First-principles data

optB88-vdW predicts that MgHgSiGeAs4 [I-4] has a volume of the conventional unit cell of 410.8 Å³ and a number of atoms in the cell of 16.

PET-OMat-S (machine-learned potential) gives Ga$_{3}$AsN$_{2}$ [I$\bar{4}$m2, No. 119] a volume of the conventional unit cell of 181.7 Å³ and a number of atoms in the cell of 12.

PBE gives Na$_{2}$PbTiO$_{4}$ [I$\bar{4}$m2, No. 119] a volume of the conventional unit cell of 218.2 Å³ and a number of formula units Z of 2.

r²SCAN gives AuW$_{2}$N$_{3}$ [P$\bar{6}$m2, No. 187] a volume of the conventional unit cell of 68.28 Å³, a number of atoms in the cell of 6 and a volume per atom of 11.38 Å³.

r2SCAN+rVV10 gives TlPO$_{2}$F$_{2}$ [Cmcm, No. 63] a volume of the conventional unit cell (Z = 4) of 388.1 Å³ and a volume per atom of 16.17 Å³.

SevenNet-0 (machine-learned potential) predicts that InSn [P$\bar{1}$, No. 2] (remark: doubtful) has a volume of the conventional unit cell of 55.69 Å³ and a number of atoms in the cell of 2.

r2SCAN+rVV10 gives HgInAlTe$_{4}$ [I$\bar{4}$, No. 82] a volume of the conventional unit cell (Z = 2) of 468.2 Å³ and a volume per atom of 33.44 Å³.

optB88-vdW predicts that WMoS4 [Cmm2] has a volume of the conventional unit cell of 223.9 Å³ and a number of formula units Z of 2.

r²SCAN predicts that Y$_{3}$Au$_{3}$Sb$_{4}$ [I$\bar{4}$3d, No. 220] has a volume of the conventional unit cell (Z = 4) of 972.4 Å³.

MS2 gives CsAuSe [Cmcm, No. 63] a volume of the conventional unit cell of 440.9 Å³ and a number of atoms in the cell of 12.

MACE-MPA-0 (machine-learned potential) predicts that Ta$_{3}$CaN [Cmcm, No. 63] has a volume of the conventional unit cell of 337.1 Å³ and a number of atoms in the cell of 20.

r²SCAN predicts that orthorhombic-I HfO$_{2}$ [Pbca, No. 61] has a volume of the conventional unit cell (Z = 8) of 265.1 Å³.

PBEsol predicts that Fe64AgSi63 [Pm-3m] has a volume of the conventional unit cell (128 atoms) of 1309 Å³.

HSEsol gives Ba2IBrF2 [Pmma] a volume of the conventional unit cell (12 atoms) of 317.0 Å³.

HSE06 predicts that CdP$_{4}$ [P2$_{1}$/c, No. 14] has a volume of the conventional unit cell (10 atoms) of 206.6 Å³.

vdW-DF-C09 predicts that C$_{12}$Cl$_{8}$N$_{4}$S$_{2}$ [C2/m, No. 12] (remark: doubtful: it relaxed to a cell whose proportions differ from the given one's by over 8%) has a volume of the conventional unit cell (Z = 2) of 813.8 Å³.